Computed values

Compound & Space group & Functional & Result \\
\hline
ZrHfPb$_2$ & Pmma, orthorhombic & PET-OMat-S (machine-learned potential) & unit cell volume 192.7 Å³; number of atoms in the cell 8 \\
hexagonal ZnTiO$_3$ & - & r2SCAN meta-GGA & unit cell volume (hexagonal axes) 309.0 Å³; number of formula units Z 6 \\
Cs2Zn7CdP2As4 & Fmm2 & N12 & unit cell volume 1435 Å³; number of formula units Z 4; volume per atom 22.43 Å³ \\
Na$_3$TeF & Pm$\bar{3}$m, cubic & WC & unit cell volume (5 atoms) 103.3 Å³ \\
TiP$_2$ & Pnma, orthorhombic & r2SCAN meta-GGA & unit cell volume (Z = 4) 170.6 Å³; volume per atom 14.22 Å³ \\
InGaTe$_2$ & P$\bar{6}$m2, hexagonal & r2SCAN+D3(BJ) & unit cell volume (8 atoms) 262.0 Å³ \\
Sr$_2$TaSnO$_6$ & P4/mmm, tetragonal & MACE-MPA-0 (machine-learned potential) & unit cell volume (10 atoms) 138.8 Å³ \\
FeZn$_4$O$_5$ & P1, triclinic & PBE+U & unit cell volume (20 atoms) 252.0 Å³ \\
In$_4$N$_2$PAs & P3m1, trigonal & MACE-MPA-0 (machine-learned potential) & unit cell volume (Z = 1) 170.0 Å³; volume per atom 21.25 Å³ \\
LuIn$_4$ & P2$_1$/m, monoclinic & DFT (PBEsol) & unit cell volume (Z = 2) 236.8 Å³ \\
Hf$_2$InC & R3m, rhombohedral & DFT-LDA & unit cell volume (hexagonal axes) 201.0 Å³; number of formula units Z 3 \\
MgTi2O4 & Fd-3m & vdW-DF-C09 & unit cell volume 606.4 Å³; number of atoms in the cell 56 \\